{"compound": "Tl3MnHf2Se6", "space_group": "C2/m", "method": "r2SCAN+rVV10", "mean net atomic charge of Tl from Bader analysis [e]": 0.45, "mean net atomic charge of Mn from Bader analysis [e]": 1.18, "mean net atomic charge of Hf from Bader analysis [e]": 2.08, "mean net atomic charge of Se from Bader analysis [e]": -1.11}
{"compound": "Cs3Au3As2", "space_group": "R-3m, #166", "method": "r2SCAN+rVV10", "mean net atomic charge of Cs from Bader analysis [e]": 0.75, "mean net atomic charge of Au from Bader analysis [e]": -0.41, "mean net atomic charge of As from Bader analysis [e]": -0.51}
{"compound": "La4Zn3Sn", "space_group": "R-3m, #166", "method": "DFT (r2SCAN)", "mean net atomic charge of La from Bader analysis [e]": 1.18, "mean net atomic charge of Zn from Bader analysis [e]": -1.03, "mean net atomic charge of Sn from Bader analysis [e]": -1.60}
{"compound": "C8H6Br2I3S6", "space_group": "Cmcm, #63", "method": "r2SCAN+rVV10", "mean net atomic charge of C from Bader analysis [e]": -0.24, "mean net atomic charge of H from Bader analysis [e]": 0.08, "mean net atomic charge of S from Bader analysis [e]": 0.34, "mean net atomic charge of I from Bader analysis [e]": -0.22, "mean net atomic charge of Br from Bader analysis [e]": 0.05}